## HgICl [Cmc21]
r2SCAN+rVV10 results
field gradient Vzz at I: 66.76 10²¹ V/m²
asymmetry η of the gradient at I: 0.07
frequency of ¹²⁷I's highest NQR line: 332.8 MHz

## VNICl3 [P-1]
r2SCAN+D4 results
field gradient Vzz at I: 153.61 10²¹ V/m²
asymmetry η of the gradient at I: 0.01
frequency of ¹²⁷I's highest NQR line: 766.6 MHz